DFT results

When aluminate sodalite Sr4Al6WO16 (I-43m, cubic) is calculated with r²SCAN, the unit-cell volume (54 atoms) is 866.2 Å³. We ran GGA-PBEsol on Pb3CdS4 (R-3m) and found that its volume of the unit cell (hexagonal axes) is 577.1 Å³, its number of atoms in the cell is 24 and its volume per atom is 24.05 Å³. We ran rev-vdW-DF2 on SbSiSeS2 (P-1, triclinic) and found that its unit-cell volume (10 atoms) is 244.0 Å³. We ran r²SCAN on CaPbHf2O6 (Imm2, orthorhombic) and found that its unit cell volume (20 atoms) is 267.8 Å³. We ran r2SCAN+U+rVV10 on rutile VO2 and found that its unit cell volume (Z = 2) is 58.62 Å³. We ran r²SCAN on ScAuGa (Pnma, orthorhombic) and found that its conventional cell volume is 219.5 Å³ and its number of formula units Z is 4. We ran r²SCAN on Ga8RuTa7F48 (P1) and found that its unit cell volume (Z = 1) is 1012 Å³. When Pb3(AsO4)2 (C2/c, monoclinic) is calculated with HSE, the unit cell volume is 901.2 Å³ and the number of formula units Z is 4. We ran LDA on SrAuO2 (P4/mmm, tetragonal) and found that its cell volume is 57.05 Å³, its number of formula units Z is 1 and its volume per atom is 14.26 Å³. When Li2MgSiTe2Se2 (C2, monoclinic) is calculated with r2SCAN+rVV10, the conventional cell volume (Z = 2) is 420.5 Å³ and the volume per atom is 26.28 Å³. When HfSn3S8 (R-3m) is calculated with GGA-PBE, the conventional cell volume (hexagonal axes, Z = 3) is 873.4 Å³ and the volume per atom is 24.26 Å³. We ran r²SCAN on Y3Si (P42/n, tetragonal) and found that its conventional cell volume is 876.2 Å³, its number of atoms in the cell is 32 and its volume per atom is 27.38 Å³. When cubic CaZrO3 (Pm-3m, cubic) is calculated with RPBE, the unit cell volume (Z = 1) is 72.40 Å³. When InAlO3 (R3m, rhombohedral) is calculated with SevenNet-0+D3(BJ) (machine-learned potential), the unit cell volume (hexagonal axes, Z = 3) is 166.0 Å³. We ran GGA-PBEsol on Lu4Ti3O12 (R-3, rhombohedral) and found that its cell volume (hexagonal axes, 57 atoms) is 625.0 Å³ and its volume per atom is 10.97 Å³. We ran GGA-PBE on NbAs (I41md, tetragonal) and found that its cell volume V (8 atoms) is 142.9 Å³ and its volume per atom is 17.86 Å³. When Ti3Pd6Sn (P-1, triclinic) is calculated with r²SCAN, the volume of the conventional unit cell is 313.6 Å³, the number of formula units Z is 2 and the volume per atom is 15.68 Å³. We ran r²SCAN on Li14ZnSn (P4/mmm, tetragonal) and found that its unit cell volume is 300.3 Å³ and its number of formula units Z is 1. We ran GGA-PBEsol on BaCa3Zn4Ge4 (C2/m, monoclinic) and found that its cell volume (24 atoms) is 538.7 Å³. We ran GGA-PBEsol on ZnIn2 (Fm-3m, cubic) and found that its conventional cell volume is 275.0 Å³ and its number of formula units Z is 4. When Sc2Mn4Ga3C3 (C2/c, monoclinic) is calculated with r²SCAN, the unit cell volume is 597.1 Å³ and the number of atoms in the cell is 48. We ran r²SCAN on CaY2As2 (P4/mbm) and found that its unit cell volume is 245.0 Å³ and its number of formula units Z is 2. We ran vdW-DF3-opt2 on ZnBiI (Cmcm, orthorhombic) and found that its conventional cell volume is 429.1 Å³ and its number of formula units Z is 4. We ran r²SCAN on Y3Sc5C2N2S4 (Cm, monoclinic) and found that its conventional cell volume (Z = 2) is 517.2 Å³.